Computed values

compound; space group; case; method; remark; result
NaH₃N₃C₃O₃Cl; R3m; -; PBEsol; -; formation enthalpy -0.90 eV atom⁻¹
SrMgZn₂; Amm2; -; r2SCAN; -; formation enthalpy -0.13 eV atom⁻¹
AgCdInSe₃; Cm; antisite In on the Cd sublattice, under the most favorable growth conditions for the defect; r2SCAN+rVV10 with HSE06 band edges; -; defect formation energy at mid-gap -0.01 eV
RhZn₄Ga; C2/c; -; r2SCAN; -; density of states at the Fermi level 0.20 per eV per atom
RbK₂TbV₂O₈(0001) slab; P3̄m1; a half-occupied layer of Rb termination above O; r2SCAN; -; outward displacement of the outermost Rb atoms relative to the slab centre -0.11 angstrom
MgSnS2; R-3m; at 2 GPa; HSE06; -; cell volume per atom 20.5 Å^3/atom
GaAl₂As₃; P3m1; (101̄0) in-plane biaxial strain of -2%; r2SCAN; -; "strain-induced change in total energy 9.449 meV/atom; average in-plane stress (σxx + σyy)/2 (tensile > 0) -3.315 GPa"
PuRu2Si2; I4/mmm; -; r2SCAN; -; "orbital-resolved DOS at EF for Pu 6d (eV⁻¹ per Pu atom) 0.42; orbital-resolved DOS at EF for Pu 5f (eV⁻¹ per Pu atom) 0.51; orbital-resolved DOS at EF for Ru 4d (eV⁻¹ per Ru atom) 0.38; orbital-resolved DOS at EF for Si 3p (eV⁻¹ per Si atom) 0.18"
Ag₂HgSnTe₂S₂; C2; H in an interstitial position, under the most favorable growth conditions for the defect; r2SCAN+rVV10 with HSE06 band edges; -; "formation energy at the VBM for charge state +1 0.60 eV; formation energy at the VBM for charge state 0 1.24 eV; formation energy at the VBM for charge state -1 2.42 eV"
MoO₂Br₂; Cc; electrons; HSE06 + SOC; -; "S (900 K, doping 1e+18 cm⁻³) -750 μV/K; S (900 K, doping 1e+19 cm⁻³) -552 μV/K; S (900 K, doping 1e+20 cm⁻³) -357 μV/K; S (900 K, doping 1e+21 cm⁻³) -190 μV/K"
Sr₆Ag₅Zn; Cmmm; -; r2SCAN; -; ρλ along the worst axis 13.8 ×10⁻¹⁶ Ω m²
CaHfBi; P4/nmm; -; r2SCAN+rVV10; -; "absorption cross section per particle volume (C_abs/V) for a small sphere immersed in water, 400 to 700 nm 13 μm²/μm³; absorption cross section per particle volume (C_abs/V) for a small sphere immersed in water, 700 to 1350 nm 4.0 μm²/μm³"
Mn₃GeC; I4/mcm; -; r2SCAN; -; "shear modulus 91 GPa; elastic modulus 225 GPa"
amorphous silicon yttrium aluminum oxynitride (Y/(Si+Y+Al) = 0.35, Al/(Si+Y+Al) = 0.15, N/(N+O) = 0.09); -; -; HSE06; a learned potential made the glass; calculated gap with tail states 5.051 eV
C14 TbMg₂(112̄2) slab; -; -; r2SCAN; -; surface energy 0.96 J/m^2
Ba₁₆CoSc₇Mo₈O₄₈; Fmmm; -; r2SCAN+U; -; net spin moment 0.00 μB per atom
CuAu-ordered In₀.₅Al₀.₅As; P4̄m2; -; r2SCAN; -; r2SCAN electronic dielectric constant 9.89
MgPdAuGa; Pmmm; -; r2SCAN; -; density of states at the Fermi level 0.28 per eV per atom
AlVO₃(011̄2) slab; R3̄; -; r2SCAN; -; surface energy 1.57 J/m^2
SrMg2O3; Immm; -; r2SCAN0; -; "calculated minimum direct band gap 6.27 eV; volumetric mass density 4.25 g/cm3"
KBePO₄; Pna2₁; -; r2SCAN; -; "ΔE_hull 0.0 meV/atom; cohesive energy Ec 5.47 eV atom⁻¹; volumetric mass density 2.72 g/cm3"
Ag₂MnAuCl₈; P1̄; -; r2SCAN+U; -; saturation magnetization 0.16 T
Sr₂SnS₃F₂; Pnma; neutral S vacancy, Wyckoff 8d, x = 0.26, y = 0.63, z = -0.01, sulfur-rich growth; r2SCAN; -; "formation energy without structural relaxation 2.06 eV; net moment change 0.0 μB"
YInTeS; R3m; -; r2SCAN+rVV10 and r2SCAN; -; "largest longitudinal piezoelectric stress constant 0.81 C/m²; piezoelectric coefficient d33 maximized over crystal orientation 14.8 pC/N; maximum shear piezoelectric response d_shear 27.9 pC/N; magnitude of the hydrostatic piezoelectric strain constant 19.5 pC/N; maximum longitudinal g coefficient 72.5 mV m/N; largest electromechanical coupling k_t² 6.0 %"
BaTb2PdO5; P4/mbm; -; r2SCAN; -; "per-axis rms displacement of Ba atoms from equilibrium at 0 K 0.037 angstrom; per-axis rms displacement of Tb atoms from equilibrium at 0 K 0.030 angstrom; per-axis rms displacement of Pd atoms from equilibrium at 0 K 0.031 angstrom; per-axis rms displacement of O atoms from equilibrium at 0 K 0.060 angstrom"
Sc₂SiTe; R3̄m; -; r2SCAN; -; "single-crystal elastic constant C11 126 GPa; single-crystal elastic constant C12 39.7 GPa; single-crystal elastic constant C13 48.4 GPa; single-crystal elastic constant C33 120 GPa; single-crystal elastic constant C44 55.2 GPa; single-crystal elastic constant C14 15.3 GPa"
Bi₂Te₂BrCl; P3m1; -; r2SCAN+rVV10; -; "DOS effective mass md* of the conduction band 0.28 m_e; effective conduction band density of states (300 K) 3.8e+18 per cm³; CB1–CB2 separation 0.23 eV; hole effective mass 0.90 m_e; mdh* 1.7 m_e; effective density of states in the valence band at 300 K 5.6e+19 per cm³"
Y2Ti3O9; Pnma; -; r2SCAN; -; bulk modulus K 179 GPa
Zr₆AlP₂; P6̄2m; -; r2SCAN; -; "orbital-resolved DOS at EF for Zr 4d (eV⁻¹ per Zr atom) 0.36; orbital-resolved DOS at EF for Al 3p (eV⁻¹ per Al atom) 0.077; orbital-resolved DOS at EF for P 3p (eV⁻¹ per P atom) 0.036"
Cmcm CaSO4(100) on I-42d CuBSe2(101); -; -; r2SCAN+rVV10; -; "work of separation W_sep 0.30 J/m^2; minimum interfacial distance 2.11 angstrom; interface dipole (ID) -0.49 eV"
Ca3Sc2TaN6; C2/m; -; r2SCAN; -; "electric field gradient (EFG) Vzz at scandium nuclei 1.04 ×10²¹ V/m²; ηQ(Sc) 0.06; absolute value of eQV_zz/h at the scandium nucleus 5.53 MHz; highest NQR transition frequency for Sc 1.19 MHz; electric field gradient (EFG) Vzz at tantalum nuclei 3.28 ×10²¹ V/m²; ηQ(Ta) 0.25"
Sc₂Mg₃Pd₄; P3̄m1; -; r2SCAN; -; "orbital-resolved DOS at EF for Sc 3d (eV⁻¹ per Sc atom) 0.82; orbital-resolved DOS at EF for Pd 4d (eV⁻¹ per Pd atom) 0.18"